Simulation summary

At the PBE0 level, Ti on Hf's site next to Y on Hf's site in HfO2 (Pca21) shows a transition level ε(−/0) measured from the VBM of 1.11 eV, a transition level ε(2−/−) measured from the VBM of 4.36 eV and a transition level ε(3−/2−) measured from the VBM of 5.82 eV.